First-principles data

With r2SCAN+U, we obtain for Na2Tl2CoF6 (space group No. 12) a principal component of the electric field gradient at the cobalt site of 9.12 ×10²¹ V/m², a ηQ(Co) of 0.31, a magnitude of CQ(Co) of 92.6 MHz and a highest-frequency Co NQR line of 19.7 MHz.

With r2SCAN, we obtain for Sr2FeO2F2 (space group No. 139) (uniaxially strained by -1.2% along [110]) a DOS within ~0.2 eV of EF of 0.110 states/eV per atom, a spin polarisation of the electronic states near the Fermi level of -51.51 %, a maximum spin magnetic moment on a single atom of 3.333 μ_B, a strain-induced change in total energy of 1.278 meV per atom and a uniaxial stress σ (positive in tension) of -2.302 GPa.

Calculations on the P-3m1 MgCl2(0001)/C2/c Ta2O5(100) interface with r2SCAN+rVV10 yield an interface separation energy of 0.223 J m-2, a minimum atom–atom distance between film and substrate of 3.05 Å and an interfacial dipole shift of -0.144 eV.

Calculations on the C2/c Nb2O5(100)/Fm-3m HfO2(110) heterojunction with r2SCAN+rVV10 with HSE06 band edges yield a hole barrier from Nb2O5 into HfO2 of -0.394 eV and an electron barrier from HfO2 into Nb2O5 of -1.72 eV.